formula	space group	system	functional	remark	result
zinc-blende InP	F-43m	Ga on P's site	r²SCAN	Ga_P(+1) can rearrange into a lower defect	ε(+4/+1) − E$_{v}$ -0.25 eV; ε(+1/0) − E$_{v}$ 0.27 eV
monoclinic Lu$_{2}$Ti$_{4}$O$_{11}$	C2/c, monoclinic	interstitial Lu	r²SCAN with HSE06 band edges	further charges may be stable	ε(+3/+2) − E$_{v}$ 3.69 eV; E$_{c}$ − ε(+3/+2) 1.12 eV